First-principles data

Calculations on Cd₂TeS in Pna2₁, No. 33 with r²SCAN+rVV10 yield a total magnetic moment of 0.00 μB per formula unit. Calculations on BaSrV₂O₇ in Immm, No. 71 with PBE+U yield a total magnetic moment of 0.00 μB per formula unit. Calculations on Cu₃MnFe₂O₆ in P-1, No. 2 with r2SCAN yield a total spin moment of 0.00 μB per formula unit. Calculations on PrMn₂Si₂ in I4/mmm, No. 139 with r2SCAN (remark: 4f moments left out) yield a total magnetic moment of 0.00 μB per formula unit. With r2SCAN, we obtain for TiCrAs in Pnma, No. 62 a magnetic moment of 0.00 μB per formula unit. Calculations on TiCuSn in P63/mmc with r2SCAN yield a magnetic moment of 0.00 μB/formula unit. With r2SCAN, we obtain for K₂AgP in Cmcm, No. 63 a total spin moment per formula unit of 0.00 μB. Calculations on Sc2MnNi2Sn in P-3m1 with v2-sregTM (remark: another spin order may be lower) yield a net magnetic moment of 4.07 μB per formula unit. Calculations on FeCo3Ni3 in P63/m with mTASK yield a magnetic moment of 10.43 μB/formula unit. With r2SCAN, we obtain for V₂Mn₂FeAl in Cmcm, No. 63 (remark: doubtful; another spin order may be lower) a net moment of 2.78 μB/formula unit. Calculations on CsCl-type CsI in Pm-3m with r2SCAN yield a total magnetic moment of 0.00 μB per formula unit. With r²SCAN+rVV10, we obtain for B1 CsF a magnetic moment of 0.00 μB per formula unit. Calculations on TlMgF₃ in Pm-3m, No. 221 with r2SCAN yield a magnetic moment per formula unit of 0.00 μB. With r2SCAN, we obtain for Ti₆CuBi₂ in P-62m, No. 189 a total magnetic moment per formula unit of 0.00 Bohr magnetons. Calculations on TiOsSi in P-62m, No. 189 with PBE yield a net moment per formula unit of 0.00 μB. Calculations on VGa₂F₄ in I4/mmm, No. 139 with HSE06 (remark: another spin order may be lower) yield a magnetic moment per formula unit of 2.06 μB. Calculations on CsLiMgAs in P-3m1, No. 164 with r2SCAN yield a net magnetic moment of 0.00 μB/formula unit. Calculations on Rb24Pb7SnF48 in P-1 with r2SCAN yield a magnetic moment per formula unit of 0.00 μB. With PBEsol, we obtain for Mg₅CoNi₂O₈ in P4/mmm, No. 123 (remark: not the ground state) a net magnetic moment of 5.32 μB/formula unit. With r²SCANh, we obtain for CuFeSc₂O₅ in P-6m2, No. 187 a magnetic moment of 0.00 μB/formula unit. With r²SCAN+rVV10, we obtain for TiNb₂As₂Te₂ in P-3m1, No. 164 (remark: the magnetic order is undecided) a magnetic moment per formula unit of 0.8 μB. Calculations on Sc₂O₃ in R-3c, No. 167 with r2SCAN yield a magnetic moment per formula unit of 0.00 μB. Calculations on FeCo2Pd5 in Cmmm with HSE06 (remark: another spin order may be lower) yield a net moment of 9.37 μB/formula unit. Calculations on ZnCoAlO₄ in Imma, No. 74 with r2SCAN yield a total spin moment of 0.00 μB/formula unit. Calculations on Zr₂Ge in I4/mcm, No. 140 with BEEF-vdW yield a total spin moment per formula unit of 0.00 μB. With r2SCAN, we obtain for NbC in P6₃/mmc, No. 194 a magnetic moment of 0.00 μB per formula unit. With r2SCAN, we obtain for Th₃Mo₂Os₅ in P-1, No. 2 a total magnetic moment of 0.00 μB per formula unit. With r2SCAN, we obtain for TlAs2O6 in P-31m a magnetic moment of 0.00 μB/formula unit. Calculations on As₂Te₁₁Cl₄ in C2, No. 5 with r²SCAN+D4 yield a total spin moment of 0.00 μB per formula unit. Calculations on Cs₃P₇ in R3, No. 146 with r²SCAN+rVV10 yield a total magnetic moment per formula unit of 0.00 μB. With r2SCAN, we obtain for LuGa₂Al in Cmcm, No. 63 a total spin moment of 0.00 μB per formula unit. Calculations on Sr₂RuO₂S₂ in I4/mmm, No. 139 with WC (remark: another spin order may be lower) yield a total magnetic moment of 1.85 μB per formula unit.